DFT results

## TiP (titanium phosphide) [P6<sub>3</sub>/mmc, hexagonal]
r²SCAN results
E<sub>compound</sub> − E<sub>competing</sub> phases: 47 meV/atom
Fermi-level density of states: 0.74 per eV per atom